Calculated properties

## C49-titanium disilicide
r2SCAN-L results
electronic DOS in a window of about ±0.4 eV centered on the Fermi energy: 0.286 states/eV per atom

## SrZrSb2 (R-3m)
HSE06 results
computed electronic band gap: 0.00 eV

## orthorhombic Sr$_3$As$_4$(010) with a hexagonal AlB$_2$(10$\bar{1}$2) overlayer
r2SCAN+rVV10 results
minimum interfacial distance: 2.06 angstrom
interface dipole: 1.56 eV

## InS (P63/mmc), electrons
r2SCAN + SOC results
peak relaxation-time-normalized power factor at 300 K with S at least 100 μV K⁻¹ in absolute value: 1.7 ×10¹⁰ W/(m K² s)
peak relaxation-time-normalized power factor at 600 K with S at least 100 μV K⁻¹ in absolute value: 4.8 ×10¹⁰ W/(m K² s)

## Ba$_7$H$_{12}$F$_2$ (P$\bar{6}$, #174)
r²SCAN results
m$_h$* (ab plane): 7.8 m₀
m$_h$* along c: 1.7 m₀

## BeAl2O4 (Pnma)
revPBE+D3 results
shear modulus of a randomly oriented polycrystal: 155 GPa
orientation-averaged Young's modulus: 378 GPa
ν (polycrystalline): 0.216
C$_{11}$: 418 GPa
C$_{12}$: 117 GPa
C$_{13}$: 103 GPa
experiment: shear modulus = 158.58 GPa (olivine, 298 K, Hill average from single-crystal constants, ultrasonic pulse), Young's modulus = 446 GPa, Poisson's ratio = 0.3

## ZnMoO4 (P2/c), (001) surface, 4.9 Å film
MACE-MPA-0 (machine-learned potential) results
surface energy σ: 0.36 J/m²

## NpRuSbH$_2$ (Cmcm, #63)
r²SCAN results
net magnetization: 0.70 T
P(E$_F$): 35 %

## CsRbSn$_2$F$_6$ (Amm2, #38)
r²SCAN results
frequency of the lowest Γ-point optical mode (negative values denote imaginary frequencies): 14.76 cm-1
average high-frequency dielectric constant: 2.655
isotropically averaged refractive index n(λ → ∞): 1.629

## scandium sesquiselenide (R$\bar{3}$m, #166)
TPSSh results
computed min. direct gap: 2.685 eV
experiment: Sc2Se3 (Fddd): band gap = 2.13 eV

## YAl$_8$ (I4/mmm, #139)
r²SCAN results
real part of the dielectric function at 633 nm: -29
dielectric loss factor ε″ at 633 nm wavelength: 38

## BaYGe$_4$N$_7$ (P6$_3$mc, #186)
GW (G₀W₀@r2SCAN) results
computed electronic band gap: 3.07 eV